r2SCAN meta-GGA gives rhombohedral Y-Zn-Ga compound Y₄Zn₃Ga (R3̄m, No. 166) a volume of the conventional unit cell (hexagonal axes) of 544.6 Å³, a number of formula units Z of 3 and a volume per atom of 22.69 Å³.

MACE-MPA-0 (machine-learned potential) predicts that hexagonal indium gallium selenide InGaSe₃ (P6₃/mmc, No. 194) has a volume of the conventional unit cell (Z = 2) of 255.9 Å³.

SevenNet-l3i5 (machine-learned potential) gives rhombohedral Pt-Co-Cu compound PtCoCu₂ (R3m, No. 160) a volume of the conventional unit cell (hexagonal axes) of 152.7 Å³ and a number of formula units Z of 3.

DFT (PBE) gives orthorhombic Ti₂CN (Cmmm, No. 65) a volume of the conventional unit cell (Z = 8) of 316.0 Å³ and a volume per atom of 9.874 Å³.

r2SCAN meta-GGA gives Sr3LaScN4 (P4mm) a volume of the conventional unit cell of 175.6 Å³ and a number of formula units Z of 1.

SevenNet-l3i5 (machine-learned potential) predicts that BaNi2AsP (I4mm) has a volume of the conventional unit cell (10 atoms) of 196.1 Å³ and a volume per atom of 19.61 Å³.

r2SCAN meta-GGA gives tetragonal Ca-Pd-Au-Al compound Ca₂PdAu₃Al₄ (P4̄m2, No. 115) a volume of the conventional unit cell (Z = 1) of 197.6 Å³.

DFT (PBEsol) predicts that IrNi3GeSi3 (Pm) has a volume of the conventional unit cell of 102.4 Å³ and a number of formula units Z of 1.

DFT (PBEsol) gives rhombohedral BiRa₄P₃H₄ (R3m, No. 160) a volume of the conventional unit cell (hexagonal axes, Z = 3) of 997.3 Å³.

AM05 predicts that Ge has a volume of the conventional unit cell (8 atoms) of 185.8 Å³.

DFT (PBEsol) predicts that orthorhombic Al₃In₂As₄Sb (Imm2, No. 44) has a volume of the conventional unit cell of 523.2 Å³ and a number of formula units Z of 2.

r2SCANh predicts that orthorhombic iron boride FeB₂ (Pnma, No. 62) has a volume of the conventional unit cell (Z = 4) of 83.76 Å³.

DFT (PBEsol) gives trigonal magnesium tin oxide Mg₂SnO₄ (P3̄m1, No. 164) a volume of the conventional unit cell (14 atoms) of 168.4 Å³ and a volume per atom of 12.03 Å³.

HSE06 hybrid DFT gives tetragonal calcium copper oxide CaCu₂O₄ (I4₁/a, No. 88) a volume of the conventional unit cell of 306.6 Å³, a number of atoms in the cell of 28 and a volume per atom of 10.95 Å³.

r2SCAN+rVV10 gives triclinic thallium rhenium technetium sulfide Tl₂ReTcS₄ (P1, No. 1) a volume of the conventional unit cell (24 atoms) of 568.1 Å³.

PET-OMat-S (machine-learned potential) predicts that vacancy-ordered double perovskite SnCs₂Cl₆ (Fm3̄m, No. 225) has a volume of the conventional unit cell (Z = 4) of 1245 Å³.

revPBE predicts that tetragonal aluminum indium nitride AlInN₂ (P4̄m2, No. 115) has a volume of the conventional unit cell of 53.51 Å³ and a number of formula units Z of 1.

r2SCAN meta-GGA predicts that chalcopyrite MgSiAs₂ has a volume of the conventional unit cell of 373.9 Å³, a number of atoms in the cell of 16 and a volume per atom of 23.37 Å³.

HSE06 hybrid DFT predicts that Li10Mg(PO4)4 (Pm) has a volume of the conventional unit cell of 313.7 Å³ and a number of atoms in the cell of 31.

MACE-MPA-0 (machine-learned potential) predicts that monoclinic barium hafnium tin oxide BaHfSn₂O₇ (C2, No. 5) has a volume of the conventional unit cell (22 atoms) of 365.2 Å³.

DFT (PBEsol) predicts that tetragonal Ca₄AsSe₂Cl (I4/mmm, No. 139) has a volume of the conventional unit cell of 404.5 Å³ and a number of atoms in the cell of 16.

PET-OMat-S (machine-learned potential) predicts that Ba4SiGeO8 (Pmn21) has a volume of the conventional unit cell of 479.7 Å³ and a number of formula units Z of 2.

r2SCAN meta-GGA gives Mo (Im-3m) a volume of the conventional unit cell (2 atoms) of 31.27 Å³.

GFN1-xTB (tight binding) gives tetragonal ordered Sn₀.₇₅Ge₀.₂₅ (P4̄m2, No. 115) a volume of the conventional unit cell (4 atoms) of 124.2 Å³.